Crystal & Space group & Case & Theory & Remark & Result \\
\hline
V$_{5}$W$_{3}$Pd$_{4}$ & I4mm, no. 107 & I4mm order with 33% unlike pairs & HSE06 hybrid DFT & - & calculated energy gap 0.0 eV \\
BaCa$_{19}$ & P4/mmm, no. 123 & - & r2SCAN meta-GGA & - & resistivity × MFP, worst axis 30.7 ×10⁻¹⁶ Ω m² \\
GeSi & P$\bar{6}$m2, no. 187 & - & r2SCAN meta-GGA & - & low-frequency dielectric constant 13 \\
NaDySe$_{2}$ & R$\bar{3}$m, no. 166 & As$_\text{Se}$, in the growth that favours it most & r²SCAN+rVV10 with HSE06 band edges & further charges may be stable & ΔE$_{f}$(q = 0) with the Fermi energy at the VBM 1.14 eV; ΔE$_{f}$(q = -1) with the Fermi energy at the VBM 2.17 eV \\